Sr2PbO4 (space group I4/mmm) by SevenNet-l3i5 (machine-learned potential) => volume of the conventional unit cell (14 atoms) 235.3 Å³, volume per atom 16.80 Å³
Li7Zn2F11 (space group P1) by r2SCAN meta-GGA => volume of the conventional unit cell (20 atoms) 188.6 Å³, volume per atom 9.430 Å³
AgCd2AlS4 (space group Ama2) by HSE06 hybrid DFT => volume of the conventional unit cell (Z = 4) 753.0 Å³
C4H9N3O6 (space group P1) by r2SCAN+rVV10 => volume of the conventional unit cell 396.0 Å³, number of atoms in the cell 44
MgCdZn2O4 (space group P-42m) by DFT (PBEsol) => volume of the conventional unit cell 102.2 Å³, number of formula units Z 1
RuCo2Pd (space group P4/mmm) by PET-OMat-S (machine-learned potential) => volume of the conventional unit cell (4 atoms) 52.55 Å³
BaCaCo2F8 (space group P-1) by r2SCAN+U => volume of the conventional unit cell (12 atoms) 176.8 Å³
rocksalt ZnS (space group Fm-3m) by r2SCAN meta-GGA => volume of the conventional unit cell 130.0 Å³, number of formula units Z 4